Simulation summary

Formula, Space group, Method, Shear modulus of elasticity [GPa], Elastic modulus (E) [GPa], Poisson's ratio, Density ρ [g cm⁻³], Bulk modulus [GPa], A_U
La-Co-Al compound La2CoAl8, "P4/mmm, no. 123", DFT (r2SCAN), 62.8, 149, 0.19, 4.24, 79.1, 0.02